{"compound": "HfAuGa", "space_group": "P-6m2, no. 187", "method": "r2SCAN with spin–orbit coupling", "remark": "The undoped crystal's own electrons and holes change the coefficient by 10 μV/K or more up to 10²¹ per cm³ at 300 K, up to 10²¹ at 600 K and up to 10²¹ at 900 K, and the second set's often at heavier doping and lower temperature too. Those values, of which some even have their sign reversed, hang on the overlap, and on giving electrons and holes the same relaxation time. HSE06 gives these bands no gap", "undoped electrical conductivity over relaxation time along the a axis at 300 K [×10¹⁸ per Ω m s]": 120, "undoped electrical conductivity over relaxation time along the a axis at 600 K [×10¹⁸ per Ω m s]": 120, "undoped electrical conductivity over relaxation time along the a axis at 900 K [×10¹⁸ per Ω m s]": 130, "intrinsic σ/τ along c at 300 K [×10¹⁸ per Ω m s]": 82, "intrinsic σ/τ along c at 600 K [×10¹⁸ per Ω m s]": 83, "intrinsic σ/τ along c at 900 K [×10¹⁸ per Ω m s]": 85}
{"compound": "Zr2MnFe3(11-23)", "space_group": "R-3m, no. 166", "method": "r²SCAN", "vacuum work function [eV]": 3.73}
{"compound": "W5N6", "space_group": "P63/mcm, no. 193", "method": "r2SCAN+rVV10", "ρ_calc [g/cc]": 14.45, "cohesive energy per atom [eV per atom]": 6.84, "DOS at EF [per eV per atom]": 0.023}
{"compound": "Cs2Al2As2S", "space_group": "C2/m, no. 12", "method": "r²SCAN", "volume [Å³/atom]": 29.6}
{"compound": "Ba2YWO6", "space_group": "P42/m, no. 84", "method": "r2SCAN+U", "rms atomic displacement of barium per Cartesian direction at 0 K [Å]": 0.038, "rms atomic displacement of yttrium per Cartesian direction at 0 K [Å]": 0.033, "rms atomic displacement of tungsten per Cartesian direction at 0 K [Å]": 0.026, "rms atomic displacement of oxygen per Cartesian direction at 0 K [Å]": 0.064}
{"compound": "Rh4AsP", "space_group": "R-3m, no. 166", "method": "r²SCAN", "volume [Å³/atom]": 14.6}
{"compound": "FeB-type thorium monosilicide", "method": "r²SCAN", "SC gap [meV]": 0.12, "relative spread of the superconducting gap [%]": 120, "London length λL [nm]": 85, "coherence length [nm]": 450, "phonon-enhanced Sommerfeld coefficient [mJ/(K² mol of formula units)]": 3.6, "sum of the spin-up and spin-down DOS at the Fermi energy [per eV per atom]": 0.52}
{"compound": "Ta4AlW5", "space_group": "P4/mmm, no. 123", "method": "GGA-PBEsol", "volume [Å³/atom]": 16.3}
{"compound": "CaAuB", "space_group": "P-6m2, no. 187", "method": "PET-OMat-S (machine-learned potential)", "C44 [GPa]": 38.59, "ν (Hill average)": 0.346, "isotropic aggregate VP [km/s]": 3.996, "polycrystalline transverse sound velocity [km/s]": 1.937, "Debye temperature ΘD from the average sound velocity [K]": 246.1}
{"compound": "YAlO3", "space_group": "Pnma", "system": "Al vacancy", "method": "r2SCAN with HSE06 band edges", "(−3/−2) thermodynamic transition level above the valence band edge [eV]": 1.84, "(−3/−2) thermodynamic transition level below the conduction band edge [eV]": 5.52}
{"compound": "La2O2Te (lanthanum oxytelluride)", "space_group": "I4/mmm, no. 139", "method": "r²SCAN", "rms atomic displacement of lanthanum per Cartesian direction at 298 K [Å]": 0.078, "rms atomic displacement of oxygen per Cartesian direction at 298 K [Å]": 0.087, "rms atomic displacement of tellurium per Cartesian direction at 298 K [Å]": 0.101}
{"compound": "SrCaZnIn(100)", "space_group": "F-43m, no. 216", "system": "SrCa-terminated, with ZnIn beneath", "method": "r²SCAN", "vacuum work function [eV]": 2.86}